| Crystal | Symmetry | Functional | Remark | Result |
|---|---|---|---|---|
| Ta2O5 | I4/mmm | DFT (PBEsol) | - | unit cell volume 259.4 Å³; number of formula units Z 2 |
| MnAlSi | P4/nmm, #129 | r2SCAN meta-GGA | doubtful | volume of the conventional unit cell (6 atoms) 83.47 Å³ |
| SrO2 | I4/mmm, #139 | MACE-MPA-0 (machine-learned potential) | - | unit cell volume (6 atoms) 88.54 Å³ |
| Zr3Rh4Ge4 | Immm, #71 | r2SCAN meta-GGA | - | unit cell volume (Z = 2) 363.0 Å³ |